First-principles data

cubic Cs2SCl6 (space group Fm-3m)
functional: WC
unit cell volume (36 atoms): 1058 Å³

ZnNi2O4 (space group Imma)
functional: DFT-PBE
unit cell volume (28 atoms): 285.1 Å³

rhombohedral Ca2LuBiO6 (space group R-3)
functional: r2SCAN+rVV10
unit cell volume (hexagonal axes, 30 atoms): 414.0 Å³
volume per atom: 13.80 Å³

Y2Ni2Te (space group P-6m2)
functional: HSEsol+SOC
unit cell volume: 107.7 Å³
number of atoms in the cell: 5

orthorhombic SnO2 (space group C2221)
functional: DFT (LDA)
unit cell volume: 506.0 Å³
number of atoms in the cell: 24

rhombohedral CoPtO3 (space group R3c)
functional: r2SCAN+U
unit cell volume (hexagonal axes): 318.3 Å³
number of atoms in the cell: 30

trigonal In2Cu (space group P-3m1)
functional: PET-MAD-S 1.6 (machine-learned potential)
unit cell volume (6 atoms): 125.8 Å³

CrPtTe4 (space group P-3m1)
functional: PET-OMat-S (machine-learned potential)
unit cell volume: 157.4 Å³
number of atoms in the cell: 6
volume per atom: 26.23 Å³

orthorhombic PtCu5Zn6 (space group Immm)
functional: MACE-MPA-0 (machine-learned potential)
unit cell volume: 319.7 Å³
number of atoms in the cell: 24

monoclinic HfTi2Mn9 (space group C2/m)
functional: DFT-r2SCAN
unit cell volume (24 atoms): 349.2 Å³

HgZnSe2 (space group R3m)
functional: DFT-r2SCAN
unit cell volume (hexagonal axes): 311.5 Å³
number of formula units Z: 3

orthorhombic CrGaF5 (space group Immm)
functional: DFT-PBEsol
unit cell volume: 183.1 Å³
number of atoms in the cell: 14
volume per atom: 13.08 Å³

tetragonal TaV6 (space group I4/mmm)
functional: DFT-HSE06
unit cell volume: 193.3 Å³
number of formula units Z: 2

orthorhombic KLaSn2O6 (space group Imm2)
functional: LC-ωPBE
unit cell volume (Z = 2): 260.4 Å³
volume per atom: 13.02 Å³

monoclinic Pd6CuAu (space group P2/m)
functional: EAM (force field)
unit cell volume (8 atoms): 117.8 Å³
volume per atom: 14.72 Å³

cubic NaBaZnSb (space group F-43m)
functional: PET-OMat-S+D3(BJ) (machine-learned potential)
unit cell volume (16 atoms): 486.7 Å³
volume per atom: 30.42 Å³

monoclinic NaS2F2 (space group C2/m)
functional: r2SCAN+rVV10
unit cell volume (10 atoms): 158.3 Å³
volume per atom: 15.83 Å³

B2 RuAl (space group Pm-3m)
functional: DFT-r2SCAN
unit cell volume (2 atoms): 26.53 Å³

trigonal Pt17GeO36 (space group P-3m1)
functional: optB86b-vdW
unit cell volume: 634.0 Å³
number of formula units Z: 1

CuGa2O3(OH) (space group P21/m)
functional: r2SCAN+D4
unit cell volume: 155.4 Å³
number of formula units Z: 2
volume per atom: 9.710 Å³

denningite-type MnTe2O5
functional: r2SCAN+U
unit cell volume: 1007 Å³
number of formula units Z: 8
volume per atom: 15.74 Å³

Cr8Co (space group I4/mmm)
functional: MEAM (force field)
unit cell volume (18 atoms): 211.4 Å³

chalcopyrite CdSiAs2
functional: DFT-PBEsol
unit cell volume: 378.5 Å³
number of formula units Z: 4

cubic KLaNbTiO6 (space group F-43m)
functional: DFT-PBEsol
unit cell volume: 491.6 Å³
number of atoms in the cell: 40
volume per atom: 12.29 Å³

Rh5Ir4Pt (space group P4/mmm)
functional: DFT-r2SCAN
unit cell volume (10 atoms): 140.6 Å³

trigonal Mg3Pd4In2 (space group P-3m1)
functional: DFT-r2SCAN
unit cell volume (9 atoms): 152.8 Å³
volume per atom: 16.98 Å³

monoclinic Sc2OIBr (space group C2/m)
functional: r2SCAN+D3(BJ)
unit cell volume (20 atoms): 470.9 Å³

rhombohedral YTcI (space group R-3m)
functional: DFT-r2SCAN
unit cell volume (hexagonal axes): 538.4 Å³
number of formula units Z: 6
volume per atom: 29.91 Å³

Zn5S4Se (space group Imm2)
functional: PET-MAD-S 1.6 (machine-learned potential)
unit cell volume (20 atoms): 403.6 Å³

cubic IrPS (space group P213)
functional: r2SCAN0
unit cell volume: 178.4 Å³
number of atoms in the cell: 12

tetragonal Cs2NaLaCl6 (space group I4/mmm)
functional: DFT-PBEsol
unit cell volume: 648.7 Å³
number of formula units Z: 2

monoclinic CsRb3Cd2Pb2 (space group Pm)
functional: DFT-r2SCAN
unit cell volume: 355.1 Å³
number of formula units Z: 1